Computed values

crystal & symmetry & functional & result \\
\hline
Sn2Pb3Se4S & Cm & LDA & conventional cell volume 519.3 Å³; number of atoms in the cell 20 \\
W10Sb3Se17 & Pm & r2SCAN+rVV10 & volume of the unit cell 636.3 Å³; number of formula units Z 1 \\
BaRu2GeP & I4mm & LDA & volume of the unit cell 192.4 Å³; number of atoms in the cell 10 \\
RbNaO2 & Imm2 & HSE & volume of the unit cell 156.7 Å³; number of atoms in the cell 8 \\
rutile VO2 & P42/mnm & PET-OMAD-S (machine-learned potential) & cell volume 57.01 Å³; number of atoms in the cell 6 \\
CoBe5 & F-43m & PET-OMAD-S (machine-learned potential) & unit cell volume 190.0 Å³; number of formula units Z 4; volume per atom 7.917 Å³ \\
CaSnTe2 & P4/mmm & GGA-PBE & volume of the conventional unit cell 131.8 Å³; number of formula units Z 1; volume per atom 32.95 Å³ \\
Zn3HgBe3S7 & R3m & HSE & unit cell volume (hexagonal axes) 763.4 Å³; number of formula units Z 3 \\
CoPO4 (cobalt(III) phosphate) & Pna21 & r2SCAN+U & volume of the unit cell 389.5 Å³; number of formula units Z 4; volume per atom 16.23 Å³ \\
CuInP2Se6 (CIPSe) & R3 & HSE06+D3 & unit-cell volume (hexagonal axes, Z = 3) 678.9 Å³ \\
Pb6S5Se & P-3m1 & PET-OMat-S (machine-learned potential) & conventional cell volume 330.4 Å³; number of atoms in the cell 12; volume per atom 27.53 Å³ \\
Co6ZnAs4 & P-6m2 & r²SCAN & unit-cell volume 138.7 Å³; number of atoms in the cell 11 \\
perovskite TaSrNO2 & - & PET-OMat-S (machine-learned potential) & cell volume 265.2 Å³; number of formula units Z 4; volume per atom 13.26 Å³ \\
Cd2Pd5Mg & I4/mmm & LDA & unit cell volume (16 atoms) 244.9 Å³ \\
PdCo2 & P-3m1 & GGA-PBE & unit-cell volume (Z = 1) 37.72 Å³; volume per atom 12.57 Å³ \\
OsCuLa2Si6 & Amm2 & r²SCAN & unit cell volume (Z = 2) 360.4 Å³; volume per atom 18.02 Å³ \\
C2ClNO & P-1 & r2SCAN+D3(BJ) & unit cell volume 168.5 Å³; number of formula units Z 2 \\
Cu2Pt3Pd7 & P2/m & r²SCAN & cell volume (Z = 1) 176.5 Å³ \\
LuVO4 (lutetium orthovanadate) & Cmcm & GGA-PBEsol & volume of the conventional unit cell 341.0 Å³; number of atoms in the cell 24; volume per atom 14.21 Å³ \\
V2TiO7 & P21/m & r2SCAN+rVV10 & cell volume V (Z = 2) 279.0 Å³; volume per atom 13.95 Å³ \\
W4Ta3 & I4/mmm & GGA-PBEsol & cell volume V (Z = 2) 229.7 Å³; volume per atom 16.41 Å³ \\
3C-silicon carbide & - & GFN1-xTB (tight binding) & conventional cell volume 90.16 Å³; number of formula units Z 4 \\
Zn2Au4Ho & I4/mmm & vdW-DF3-opt2 & volume of the unit cell (Z = 2) 251.3 Å³ \\
ZrS2 (zirconium disulfide) & P21/c & GGA-PBEsol & volume of the conventional unit cell (12 atoms) 238.4 Å³; volume per atom 19.87 Å³ \\